First-principles data

formula  space group  case  theory  result
tetragonal InScN2  P4/mmm  at a pressure of 12 GPa  DFT (PBEsol)  lowest Γ-point phonon frequency excluding acoustic modes (imaginary reported as negative) 158.3 cm⁻¹; average lattice thermal conductivity at 300 K 28.27 W/(m K); κ_lat ⊥ c at 300 K 29.62 W/(m K); lattice contribution to the c-axis thermal conductivity at 300 K 25.55 W/(m K); orientation-averaged phonon thermal conductivity at 300 K for isotopically pure material 28.31 W/(m K)
fluorite-type cobalt disilicide  Fm-3m  -  PBE+rVV10L  lowest Γ-point phonon frequency excluding acoustic modes (imaginary reported as negative) 329.6 cm⁻¹
hexagonal close-packed titanium  -  -  GFN1-xTB (tight binding)  lowest Γ-point phonon frequency excluding acoustic modes (imaginary reported as negative) 152.0 cm⁻¹
tetragonal AlNbC  P4/nmm  -  PET-MAD-S 1.6 (machine-learned potential)  lowest Γ-point phonon frequency excluding acoustic modes (imaginary reported as negative) 148.2 cm⁻¹
cubic PbGaY  F-43m  -  PET-OMAD-S (machine-learned potential)  lowest Γ-point phonon frequency excluding acoustic modes (imaginary reported as negative) 92.80 cm⁻¹
Ti4CN3  P4/mmm  -  r2SCAN meta-GGA  lowest Γ-point phonon frequency excluding acoustic modes (imaginary reported as negative) 206.0 cm⁻¹
TiNiSi  F-43m  at 10 GPa  DFT (PBEsol)  lowest Γ-point phonon frequency excluding acoustic modes (imaginary reported as negative) 332.6 cm⁻¹; average lattice thermal conductivity at 300 K 47.20 W/(m K); orientation-averaged phonon thermal conductivity at 300 K for isotopically pure material 53.51 W/(m K)
hexagonal WSiC2  P63mc  -  PET-OMAD-S (machine-learned potential)  lowest Γ-point phonon frequency excluding acoustic modes (imaginary reported as negative) 47.27 cm⁻¹
cubic lithium iodide  -  uniaxially strained by +2% along [001], zero transverse strain  DFT (PBEsol)  lowest Γ-point phonon frequency excluding acoustic modes (imaginary reported as negative) 121.6 cm⁻¹
LuInGa2O6  P-3m1  -2% biaxial strain in the (0001) plane  DFT (PBEsol)  lowest Γ-point phonon frequency excluding acoustic modes (imaginary reported as negative) 76.36 cm⁻¹
strontiofluorite (strontium fluoride)  -  at a pressure of 6 GPa  DFT-LDA  lowest Γ-point phonon frequency excluding acoustic modes (imaginary reported as negative) 275.3 cm⁻¹
Ba2N  R-3m  +3% biaxial strain in the (0001) plane  DFT (PBEsol)  lowest Γ-point phonon frequency excluding acoustic modes (imaginary reported as negative) 57.78 cm⁻¹